orthorhombic IrSbS (Pbca, #61), V_Ir | r2SCAN with HSE06 band edges | emission width at 300 K (electron capture at charge 0) 0.22 eV
parkerite-type Rh₃Bi₂S₂ | r2SCAN+rVV10 | formation energy -0.43 eV/atom
orthorhombic Ba₃Ag₅ (Cmcm, #63) | MACE-MPA-0 (machine-learned potential) | bulk modulus 21 GPa
tetragonal TaNi₁₅Sb₄ (P4/mmm, #123) | DFT-r2SCAN | electrons per atom (filled shells, Sb 5p) 3.6 | band centre from the Fermi level (filled shells, Sb 5p) -5.43 eV
wolframite-type NiMoO₄(120) slab (P2/c, #13) | r2SCAN+U | surface energy 0.90 J/m2
HgZn2Se3 (Cc), F on Se's site, site 4a at 0.14 0.09 0.4 | DFT-HSE06 | transition level above valence band (+1/-1) 1.26 eV | transition level below conduction band (+1/-1) 0.18 eV
WPt2Au (P4/mmm) | DFT-r2SCAN | bulk modulus 232 GPa
rhombohedral ordered InAs₀.₈₇₅Sb₀.₁₂₅ (R3, #146) | PBEsol+D3 | theoretical band gap 0.00 eV
orthorhombic ordered Hg₀.₇₅Zn₀.₂₅Te (Amm2, #38), V_Te⁰ (next to 4 Hg), 32-atom cell | DFT-HSE06 | theoretical widest gap near the Fermi level 1.072 eV | theoretical gap between filled and empty levels 1.072 eV
(NbₓBi₁₋ₓ)₂O₅ (x = 0.9375) (C2/c, #15), disordered solid solution | DFT-HSE06 | theoretical band gap with spin-orbit coupling 3.32 eV
orthorhombic FrZnI₃(010) slab (Cmc2₁, #36), 7.4 Å film | mBEEF (remark: doubtful: it includes the strain energy of another functional's geometry) | surface energy 0.07 J/m2
C-type Y₂O₃, Si_Y-Si_Y pair | DFT-HSE06 (remark: the host may rearrange around Si_Y–Si_Y(-2)) | net spin moment (charge -2) 0 μB
tetragonal V₅IrPt₄ (P4/mmm, #123) | DFT-r2SCAN (remark: metallic, and in good metals electrons carry most of the heat) | bulk over shear modulus 1.69 | longitudinal sound speed 5.34 km/s | transverse sound speed 3.07 km/s | mean sound speed 3.41 km/s | Debye temperature 420 K | minimum lattice thermal conductivity 1.1 W/(m K)
orthorhombic YRhIn₄ (Cmcm, #63) | DFT-r2SCAN | states at the Fermi level per eV per atom of its element (Y 4d) 0.49 | states at the Fermi level per eV per atom of its element (Rh 4d) 0.39 | states at the Fermi level per eV per atom of its element (In 5s) 0.047 | states at the Fermi level per eV per atom of its element (In 5p) 0.23
amorphous 70TeO₂–20WO₃–10La₂O₃ (mol%) | r2SCAN+rVV10 (remark: a learned potential made the glass) | electronic dielectric constant 4.30 | static dielectric constant 23.5
CoGa3 (P42/mnm) | DFT-PBE | spin moment of Co 0.00 μB